With HSE, we obtain for PdSbTe3 (space group C2/m) a theoretical band gap in the presence of spin-orbit coupling of 0.00 eV.